{"formula": "P-6m2 NbN(10-11) on P-3m1 BaMg2P2(0001)", "xc": "r2SCAN+rVV10", "remark": "this method failed a lab check: work of separation", "work per unit area to separate the interface into two free surfaces [J/m^2]": 2.31}
{"formula": "Na3AgO2 (001) [Ibam] covered by PdS2 (001) [Pbca]", "xc": "r2SCAN+rVV10", "work per unit area to separate the interface into two free surfaces [J/m^2]": 0.45, "minimum atom–atom distance between film and substrate [Å]": 2.81, "interface dipole potential [eV]": 2.27}
{"formula": "Ge (100) [Fd-3m] covered by CaSe (100) [Fm-3m]", "xc": "r2SCAN+rVV10", "work per unit area to separate the interface into two free surfaces [J/m^2]": 0.854, "minimum atom–atom distance between film and substrate [Å]": 2.68, "interface dipole potential [eV]": -1.58}
{"formula": "Cu (110) [Fm-3m] covered by YPd3 (110) [Pm-3m], fit 4", "xc": "r2SCAN+rVV10", "work per unit area to separate the interface into two free surfaces [J/m^2]": 3.23, "minimum atom–atom distance between film and substrate [Å]": 2.41, "ΔΦ (YPd3 relative to Cu) [eV]": -0.0703}
{"formula": "SrSiO3 (10-1) [C2/c] covered by Cd2GeAs4 (100) [Pnma]", "xc": "r2SCAN+rVV10", "work per unit area to separate the interface into two free surfaces [J/m^2]": 0.68, "minimum atom–atom distance between film and substrate [Å]": 1.88, "interface dipole potential [eV]": 1.04}
{"formula": "SrTiO3 (100) [Pm-3m] covered by NbN (100) [Fm-3m]", "xc": "r2SCAN+rVV10", "remark": "this method failed a lab check: work of separation", "work per unit area to separate the interface into two free surfaces [J/m^2]": 1.60}
{"formula": "SrTiO3 (110) [Pm-3m] covered by Sb2Te (0001) [P-3m1]", "xc": "r2SCAN+rVV10", "remark": "this method failed a lab check: work of separation", "work per unit area to separate the interface into two free surfaces [J/m^2]": 0.35}
{"formula": "BaAgSb (0001) [P6_3/mmc] covered by La2Si2O7 (100) [P2_1/c]", "xc": "r2SCAN+rVV10", "work per unit area to separate the interface into two free surfaces [J/m^2]": 1.23, "minimum atom–atom distance between film and substrate [Å]": 2.57, "interface dipole potential [eV]": -0.24}
{"formula": "CuGaS2 (101) [I-42d] covered by NdCuS2 (001) [P2_1/c]", "xc": "r2SCAN+rVV10", "work per unit area to separate the interface into two free surfaces [J/m^2]": 0.942, "minimum atom–atom distance between film and substrate [Å]": 2.27, "interface dipole potential [eV]": -0.833}
{"formula": "Immm Na2PtO2(011) on P4/mmm Ca3BN3(110)", "xc": "r2SCAN+rVV10", "work per unit area to separate the interface into two free surfaces [J/m^2]": 0.78, "minimum atom–atom distance between film and substrate [Å]": 2.43, "interface dipole potential [eV]": -1.65}
{"formula": "Bi12GeO20 (110) [I23] covered by Nb (110) [Im-3m]", "xc": "r2SCAN+rVV10", "remark": "this method failed a lab check: work of separation", "work per unit area to separate the interface into two free surfaces [J/m^2]": 3.88}
{"formula": "CeO2 (111) [Fm-3m] covered by La (111) [Fm-3m]", "xc": "r2SCAN+rVV10", "remark": "this method failed a lab check: work of separation", "work per unit area to separate the interface into two free surfaces [J/m^2]": 2.63}
{"formula": "Fe3Al2Si4 (010) [Cmcm] covered by Ni3Si (100) [Pm-3m], fit 2", "xc": "r2SCAN+rVV10", "work per unit area to separate the interface into two free surfaces [J/m^2]": 4.87, "minimum atom–atom distance between film and substrate [Å]": 2.21, "ΔΦ (Ni3Si relative to Fe3Al2Si4) [eV]": -0.183}
{"formula": "CuAu (101) deposited on Al2O3 (100) (β-gallia type)", "xc": "r2SCAN+rVV10", "remark": "this method failed a lab check: a work of adhesion's change between two substrates", "reversible work per unit area to separate the interface into two free surfaces [J/m^2]": 0.60, "work of adhesion W_ad (at most 2γ_metal) [J/m^2]": 0.60, "equilibrium wetting angle θ_eq [°]": 125}
{"formula": "F-43m AlAs(110) on Pca21 HfO2(110)", "xc": "r2SCAN+rVV10", "work per unit area to separate the interface into two free surfaces [J/m^2]": 1.34, "minimum atom–atom distance between film and substrate [Å]": 1.78, "interface dipole potential [eV]": 2.07}
{"formula": "I4/mcm Co2B(110) on P63/mmc Sr(10-10)", "xc": "r2SCAN+rVV10", "work per unit area to separate the interface into two free surfaces [J/m^2]": 2.97, "minimum atom–atom distance between film and substrate [Å]": 3.07, "ΔΦ (Co2B relative to Sr) [eV]": 2.11}
{"formula": "Na (110) deposited on litharge-structured SnO (001)", "xc": "r2SCAN+rVV10", "remark": "this method failed its lab check", "reversible work per unit area to separate the interface into two free surfaces [J/m^2]": 0.29, "work of adhesion W_ad (at most 2γ_metal) [J/m^2]": 0.29, "equilibrium wetting angle θ_eq [°]": 83}
{"formula": "La2Hf2O7 (110) [Fd-3m] covered by SrPd2 (110) [Fd-3m]", "xc": "r2SCAN+rVV10", "remark": "this method failed a lab check: work of separation", "work per unit area to separate the interface into two free surfaces [J/m^2]": 1.08}
{"formula": "Sr2Ru3O10 (100) [C2/m] covered by Hf2Si (101) [I4/mcm]", "xc": "r2SCAN+rVV10", "work per unit area to separate the interface into two free surfaces [J/m^2]": 5.52, "minimum atom–atom distance between film and substrate [Å]": 1.75, "ΔΦ (Hf2Si relative to Sr2Ru3O10) [eV]": -0.653}
{"formula": "stack of two Ta2Pd3Te5 monolayers", "xc": "r2SCAN+rVV10", "remark": "this method failed a lab check: work of separation", "energy per unit area required to separate the layers [J/m^2]": 0.353}
{"formula": "Fd-3m Lu2Ti2O7(110) on Fd-3m ZnAl2S4(110)", "xc": "r2SCAN+rVV10", "work per unit area to separate the interface into two free surfaces [J/m^2]": 0.81, "minimum atom–atom distance between film and substrate [Å]": 1.77, "interface dipole potential [eV]": -1.50}
{"formula": "HfO2 (110) [Fm-3m] covered by Cr2O3 (01-12) [R-3c]", "xc": "r2SCAN+rVV10", "work per unit area to separate the interface into two free surfaces [J/m^2]": 2.16, "minimum atom–atom distance between film and substrate [Å]": 1.93, "interface dipole potential [eV]": 0.56}
{"formula": "ZrO2 (210) [Pca2_1] covered by ZnO (11-20) [P6_3mc]", "xc": "r2SCAN+rVV10", "work per unit area to separate the interface into two free surfaces [J/m^2]": 1.50, "minimum atom–atom distance between film and substrate [Å]": 1.96, "interface dipole potential [eV]": 0.28}
{"formula": "Fm-3m VH2(111) on P63mc AlN(10-10)", "xc": "r2SCAN+rVV10", "remark": "this method failed a lab check: work of separation", "work per unit area to separate the interface into two free surfaces [J/m^2]": 2.25}